the study of adsorption in HSE06 (starting from r²SCAN's structures) run on NaCl-type strontium monoxide(100) surface, slab: large (remark: at this coverage) finished: adsorption energy of H by HSE06 = 0.655 eV